Q: What does r2SCAN give for Y2CuSi3 (Pmm2, #25)?
A: The shear modulus is 71 GPa and the Young's modulus is 174 GPa.

Q: What does r2SCAN give for Hf3ZrBN3 (Pm-3m)?
A: The shear modulus is 175 GPa and the Young's modulus is 424 GPa.

Q: What does r2SCAN give for HfNbGaC (R3m, #160)?
A: The shear modulus is 91 GPa and the Young's modulus is 231 GPa.

Q: What does r2SCAN give for κ-carbide Co3AlC (no spin)?
A: The shear modulus is 125 GPa and the Young's modulus is 322 GPa.

Task: estimate the PBE result for EuRu2P2 (I4/mmm, #139).
Answer: shear modulus 58.6 GPa and Young's modulus 140 GPa

Task: estimate the PBE result for ErIr2Si2 (P4/nmm, #129).
Answer: shear modulus 62.1 GPa and Young's modulus 168 GPa

Q: What does r2SCAN give for Ti6Hg2B (P-3m1, #164)?
A: The shear modulus is 48 GPa and the Young's modulus is 127 GPa.

Task: estimate the r2SCAN+rVV10 result for Tl2SnSb2Te6 (P-3, #147).
Answer: shear modulus 10 GPa and Young's modulus 27 GPa